Simulation summary

compound  symmetry  theory  remark  result
K2LiSb  R3m, no. 160  r²SCAN  doubtful: two programs disagree under PBEsol  cell volume V (hexagonal axes, 12 atoms) 402.4 Å³
Cu2InAlSe4  I-4  SevenNet-l3i5+D3(BJ) (machine-learned potential)  -  cell volume V 365.4 Å³; number of atoms in the cell 16
InSn  P63/mmc, no. 194  MACE-MPA-0 (machine-learned potential)  -  cell volume V (Z = 2) 118.8 Å³
NaLiTiTeO6  R3, no. 146  BEEF-vdW  -  cell volume V (hexagonal axes) 376.5 Å³; number of atoms in the cell 30
V6CN5  Amm2  GGA-PBEsol  -  cell volume V (Z = 2) 218.6 Å³
Ru3Rh4Co  Amm2, no. 38  SevenNet-l3i5 (machine-learned potential)  -  cell volume V 219.8 Å³; number of atoms in the cell 16
Sr2NiO4  I4/mmm, no. 139  r²SCAN  -  cell volume V (14 atoms) 177.8 Å³
Ta4Mo2Zn3Ga  Amm2, no. 38  SG4  -  cell volume V (Z = 2) 310.8 Å³
V4Mo3Ru  P4/mmm  LDA  -  cell volume V 108.2 Å³; number of formula units Z 1
ordered Hf0.5Ti0.5VO4  Pm, no. 6  GGA-PBEsol  -  cell volume V (12 atoms) 199.3 Å³
CdAlInSe4  I-4, no. 82  PET-OMAD-S (machine-learned potential)  -  cell volume V (Z = 2) 370.6 Å³
CaCu2SiS4  I-42m, no. 121  r²SCAN  -  cell volume V (16 atoms) 313.3 Å³
AgCuZnSiTe2Se2  P1, no. 1  r²SCAN  -  cell volume V (8 atoms) 202.4 Å³
NiAuCu2  R3m, no. 160  r²SCAN  -  cell volume V (hexagonal axes, 12 atoms) 156.6 Å³
CdGeN2 (cadmium germanium nitride)  R3m, no. 160  GGA-PBE  -  cell volume V (hexagonal axes, Z = 3) 169.2 Å³
MgHgSi2P4  I-4, no. 82  r²SCAN  -  cell volume V 335.8 Å³; number of formula units Z 2
rock-salt scandium nitride  -  revTPSS  -  cell volume V (8 atoms) 92.04 Å³; volume per atom 11.50 Å³
Rb2MgSnTe4  I-42m  GGA-PBEsol  -  cell volume V (16 atoms) 558.8 Å³
MgSc2CSn  P4/mmm, no. 123  HSE  -  cell volume V 90.09 Å³; number of formula units Z 1
MgHgZn6S4Te4  Pm, no. 6  GGA-PBEsol  -  cell volume V 393.8 Å³; number of formula units Z 1
Sr4Ir  Cmce, no. 64  r2SCAN+rVV10  -  cell volume V 880.6 Å³; number of atoms in the cell 20
PbSb2O6  P-31m  r²SCAN  -  cell volume V (9 atoms) 132.5 Å³
ordered PdGe0.5Si0.5  Pmc21, no. 26  GGA-PBEsol  -  cell volume V (8 atoms) 121.5 Å³
Fe3As2O8  P-1, no. 2  MACE-MPA-0 (machine-learned potential)  -  cell volume V (Z = 1) 172.4 Å³